Computed values

[r²SCAN] Sr4CdSi7 (space group Fmm2, no. 42): cell volume V (48 atoms) = 1142 Å³
[GGA-PBEsol] Sc5In4Ge (space group P4/mmm): unit cell volume = 208.9 Å³, number of atoms in the cell = 10, volume per atom = 20.89 Å³
[r²SCAN] Hf2Ir5Pd (space group P4/mmm, no. 123): cell volume = 123.0 Å³, number of formula units Z = 1
[r²SCAN] SrSeF6 (space group R-3m, no. 166): volume of the unit cell (hexagonal axes, Z = 3) = 323.3 Å³
[PET-MAD-S 1.6 (machine-learned potential)] NbAlN2 (space group P3m1, no. 156): cell volume (Z = 1) = 47.26 Å³, volume per atom = 11.82 Å³
[DFT-LDA] MgZnSe2 (space group Fd-3m): unit cell volume = 1221 Å³, number of formula units Z = 16
[PET-MAD-S 1.6 (machine-learned potential)] LaSc2Ga3N6 (space group P3m1, no. 156): unit cell volume = 135.4 Å³, number of formula units Z = 1, volume per atom = 11.28 Å³
[r²SCAN] Ba11Gd4O17 (space group R-3m, no. 166): volume of the unit cell (hexagonal axes) = 1812 Å³, number of atoms in the cell = 96
[r2SCAN+rVV10] Ta5Se2 (space group I4/mmm, no. 139): conventional cell volume (14 atoms) = 262.9 Å³
[PET-OMat-S (machine-learned potential)] ordered Pt5In0.5Ga2.5 (space group P2/m, no. 10): volume of the unit cell = 252.1 Å³, number of atoms in the cell = 16, volume per atom = 15.75 Å³
[rev-vdW-DF2] InBN2 (space group Pmm2, no. 25): volume of the conventional unit cell (8 atoms) = 100.3 Å³, volume per atom = 12.54 Å³
[GGA-PBEsol] InAl4NAs4 (space group R3m, no. 160): conventional cell volume (hexagonal axes, 30 atoms) = 635.9 Å³
[r²SCAN] Ba2AlSbO6 (space group Fm-3m, no. 225): cell volume V = 506.4 Å³, number of atoms in the cell = 40
[r2SCAN+rVV10] Bi2SnS5 (space group R-3m, no. 166): cell volume V (hexagonal axes, 24 atoms) = 596.6 Å³, volume per atom = 24.86 Å³
[r²SCAN] SrCdO2 (space group I41/amd, no. 141): unit cell volume (16 atoms) = 240.3 Å³
[PET-OMat-S (machine-learned potential)] ScIn2YN4 (space group C2/m): cell volume = 209.3 Å³, number of atoms in the cell = 16
[GGA-PBE] CsCl-type CsI (space group Pm-3m): cell volume V = 101.6 Å³, number of atoms in the cell = 2, volume per atom = 50.82 Å³
[MACE-MPA-0 (machine-learned potential)] TaVP2O10 (space group P4mm): cell volume V (14 atoms) = 171.4 Å³, volume per atom = 12.25 Å³
[rigid-ion Morse (force field)] ordered Ba0.5Sr0.5TiO3 (space group Pm, no. 6) (remark: doubtful): cell volume = 124.5 Å³, number of atoms in the cell = 10
[GGA-PBEsol] W8Pt (space group I4/mmm): volume of the conventional unit cell (Z = 2) = 282.6 Å³, volume per atom = 15.70 Å³
[SevenNet-0 (machine-learned potential)] Cr3Al (space group Fm-3m, no. 225): unit cell volume = 195.0 Å³, number of formula units Z = 4
[GGA-PBEsol] Zn2TeSe (space group Pmc21, no. 26): unit cell volume = 200.7 Å³, number of formula units Z = 2, volume per atom = 25.09 Å³
[GGA-PBEsol] CdSnP2 (space group Amm2, no. 38) (remark: doubtful: it relaxed to a cell whose proportions differ from the given one's by over 8%): unit cell volume (Z = 8) = 810.5 Å³
[AM05] Ni (space group Fm-3m): unit cell volume = 41.41 Å³, number of atoms in the cell = 4, volume per atom = 10.35 Å³
[r²SCAN] CuHg2GaS4 (space group I-4, no. 82): unit cell volume = 351.7 Å³, number of formula units Z = 2
[r²SCAN] BaGd2PtO5 (space group P4/mbm): cell volume V = 259.2 Å³, number of atoms in the cell = 18
[r²SCAN] Au2HfCl4F2 (space group Fmmm, no. 69): volume of the conventional unit cell = 921.2 Å³, number of atoms in the cell = 36
[GGA-PBEsol] MoN2 (space group P-6m2, no. 187): volume of the unit cell (Z = 1) = 27.97 Å³
[r²SCAN] Li5TlS4 (space group Pmm2): unit cell volume (Z = 2) = 380.4 Å³, volume per atom = 19.02 Å³
[r²SCAN] PtCuAl4 (space group I422, no. 97): conventional cell volume = 183.0 Å³, number of atoms in the cell = 12
[vdW-DF-cx] K3LaI6 (space group Fm-3m, no. 225): unit cell volume (40 atoms) = 2077 Å³
[r2SCAN-L] Ga2Al2BP5 (space group R3m, no. 160): volume of the unit cell (hexagonal axes, 30 atoms) = 558.5 Å³